At the r²SCAN+rVV10 shifted to the HSE06 gap level, Fr2EuCl4 [I4/mmm] shows a calculated absorption onset relative to the band gap of 0.41 eV, a direct optical absorption onset E_onset at 10 μm⁻¹ of 3.83 eV, an absorption coefficient at 589 nm from direct transitions of 0.00 per μm and an ideal solar cell efficiency η (thickness L = 0.5 μm, direct absorption) of 4.2 %.
At the r²SCAN+U shifted to the HSE06 gap level, rhombohedral SrMoF₆ [R-3, rhombohedral] shows a calculated absorption onset relative to the band gap of 3.23 eV, a direct optical absorption onset E_onset at 10 μm⁻¹ of 5.79 eV, an absorption coefficient at 589 nm from direct transitions of 0.00 per μm and an ideal solar cell efficiency η (thickness L = 0.5 μm, direct absorption) of 1.3 %.
At the r²SCAN+rVV10 shifted to the HSE06 gap level, orthorhombic Cs₂CoRhS₄ [Fddd, orthorhombic] shows a calculated absorption onset relative to the band gap of 0.27 eV, a direct optical absorption onset E_onset at 10 μm⁻¹ of 1.28 eV, an absorption coefficient at 589 nm from direct transitions of 36 per μm and an ideal solar cell efficiency η (thickness L = 0.5 μm, direct absorption) of 23.5 %.
According to r²SCAN shifted to the HSE06 gap, orthorhombic CuZnPdO₄ [Imma, orthorhombic] has a calculated absorption onset relative to the band gap of 0.61 eV, a direct optical absorption onset E_onset at 10 μm⁻¹ of 3.04 eV, an absorption coefficient at 589 nm from direct transitions of 0.00 per μm and an ideal solar cell efficiency η (thickness L = 0.5 μm, direct absorption) of 10.6 %.
At the r²SCAN shifted to the HSE06 gap level, rhombohedral PbMgS₂ [R-3m, rhombohedral] shows a calculated absorption onset relative to the band gap of 1.34 eV, a direct optical absorption onset E_onset at 10 μm⁻¹ of 3.16 eV, an absorption coefficient at 589 nm from direct transitions of 0.33 per μm and an ideal solar cell efficiency η (thickness L = 0.5 μm, direct absorption) of 7.2 %.
At the r²SCAN shifted to the HSE06 gap level, monoclinic Hg₂PdNpO₆ [C2/m, monoclinic] shows a calculated absorption onset relative to the band gap of 0.40 eV, a direct optical absorption onset E_onset at 10 μm⁻¹ of 3.34 eV, an absorption coefficient at 589 nm from direct transitions of 0.00 per μm and an ideal solar cell efficiency η (thickness L = 0.5 μm, direct absorption) of 7.2 %.
At the r²SCAN+rVV10 shifted to the HSE06 gap level, Cs2NaVSe4 [P21/m] shows a calculated absorption onset relative to the band gap of 0.05 eV, a direct optical absorption onset E_onset at 10 μm⁻¹ of 2.38 eV, an absorption coefficient at 589 nm from direct transitions of 0.00 per μm and an ideal solar cell efficiency η (thickness L = 0.5 μm, direct absorption) of 18.6 %.
According to r²SCAN+rVV10 shifted to the HSE06 gap, monoclinic ZnBeTe₂ [Cm, monoclinic] has a calculated absorption onset relative to the band gap of 0.53 eV, a direct optical absorption onset E_onset at 10 μm⁻¹ of 3.86 eV, an absorption coefficient at 589 nm from direct transitions of 0.00 per μm and an ideal solar cell efficiency η (thickness L = 0.5 μm, direct absorption) of 3.4 %.
According to r²SCAN shifted to the HSE06 gap+SOC, TlPbBr3 [R3c] has a calculated absorption onset relative to the band gap of 0.04 eV, a direct optical absorption onset E_onset at 10 μm⁻¹ of 3.06 eV, an absorption coefficient at 589 nm from direct transitions of 0.00 per μm and an ideal solar cell efficiency η (thickness L = 0.5 μm, direct absorption) of 16.1 %.
According to r²SCAN+rVV10 shifted to the HSE06 gap, orthorhombic Sr₅As₂OSe [Cmc2₁, orthorhombic] has a calculated absorption onset relative to the band gap of 0.11 eV, a direct optical absorption onset E_onset at 10 μm⁻¹ of 2.61 eV, an absorption coefficient at 589 nm from direct transitions of 5.2 per μm and an ideal solar cell efficiency η (thickness L = 0.5 μm, direct absorption) of 26.1 %.
According to r²SCAN+U+rVV10 shifted to the HSE06 gap, monoclinic Rb₂LiCrI₆ [C2/m, monoclinic] has a calculated absorption onset relative to the band gap of 0.26 eV, a direct optical absorption onset E_onset at 10 μm⁻¹ of 2.41 eV, an absorption coefficient at 589 nm from direct transitions of 0.00 per μm and an ideal solar cell efficiency η (thickness L = 0.5 μm, direct absorption) of 14.7 %.
At the r²SCAN shifted to the HSE06 gap level, orthorhombic Y₂CuInS₄ [Cmcm, orthorhombic] shows a calculated absorption onset relative to the band gap of 0.49 eV, a direct optical absorption onset E_onset at 10 μm⁻¹ of 3.27 eV, an absorption coefficient at 589 nm from direct transitions of 2.5 per μm and an ideal solar cell efficiency η (thickness L = 0.5 μm, direct absorption) of 15.9 %.
According to r²SCAN+rVV10 shifted to the HSE06 gap, orthorhombic AgF₂ [Cmce, orthorhombic] has a calculated absorption onset relative to the band gap of 0.12 eV, a direct optical absorption onset E_onset at 10 μm⁻¹ of 2.76 eV, an absorption coefficient at 589 nm from direct transitions of 0.00 per μm and an ideal solar cell efficiency η (thickness L = 0.5 μm, direct absorption) of 7.6 %.
At the r²SCAN shifted to the HSE06 gap+SOC level, trigonal ordered W₀.₅Mo₀.₅Se₁.₅S₀.₅ [P3m1, trigonal] shows a calculated absorption onset relative to the band gap of 0.80 eV, a direct optical absorption onset E_onset at 10 μm⁻¹ of 2.12 eV, an absorption coefficient at 589 nm from direct transitions of 9.6 per μm and an ideal solar cell efficiency η (thickness L = 0.5 μm, direct absorption) of 12.8 %.
According to r²SCAN+rVV10 shifted to the HSE06 gap, monoclinic ordered Rb₁.₅K₀.₅AuAs [Pm, monoclinic] has a calculated absorption onset relative to the band gap of 0.46 eV, a direct optical absorption onset E_onset at 10 μm⁻¹ of 2.40 eV, an absorption coefficient at 589 nm from direct transitions of 1.3 per μm and an ideal solar cell efficiency η (thickness L = 0.5 μm, direct absorption) of 20.2 %.
According to r²SCAN shifted to the HSE06 gap, orthorhombic CaCu₂O₄ [Pmna, orthorhombic] has a calculated absorption onset relative to the band gap of 0.19 eV, a direct optical absorption onset E_onset at 10 μm⁻¹ of 3.01 eV, an absorption coefficient at 589 nm from direct transitions of 0.00 per μm and an ideal solar cell efficiency η (thickness L = 0.5 μm, direct absorption) of 8.4 %.